Computed values

Calculations on Au₂BaSi₂ (I4/mmm) with PBEsol yield a magnetization M of 0.00 μ_B/atom. Calculations on a (112̄0)-oriented surface of Zn₃Cd₂S₄Te (R3m) (8.1 Å thick) with revPBE+D3 yield an E_vac − E_VBM of 5.22 eV. With WC, we obtain for AlB₂P₂As (I4̄m2) (ε_[001] = +1%, uniaxial) an average volume per atom of 15.1 Å^3/atom. As measured, Ti (P63/mmc) has a = 2.95, c = 4.68 Å (cph) and a density of 4.5 g/cm³ (α, hexagonal). With PBEsol, we obtain for alpha-Ti (P63/mmc) an a-axis length of 2.897 Å, a lattice constant c of 4.577 Å, a mass per unit volume of 4.779 g/cm3 and an average nearest-neighbor distance of 2.835 Å. Calculations on BeNaPO₄ (P2₁/c) with r2SCAN+rVV10 yield a lowest optical phonon frequency at Γ of 99 cm-1 and a wavenumber of the highest vibrational mode at the Brillouin zone center with TO–LO splitting of 1223 cm-1. With PET-OMat-S (machine-learned potential), we obtain for LiNaS (Imm2) an average volume per atom of 19.9 Å^3/atom. With PBEsol, we obtain for SnFeMn₂ (Ama2) an average volume per atom of 13.2 Å^3/atom. With r²SCAN, we obtain for AlPdCa (Pbcm) a flat-surface solar absorptance of 38 %, a Q_LSP (−ε′/ε″) at 250 nm of 0.17, a reflectivity at 250 nm of 37 %, a visible light transmission (VLT) at 10 nm film thickness of 32 % and a variation of reflectance R with polarisation at 250 nm of 4 points.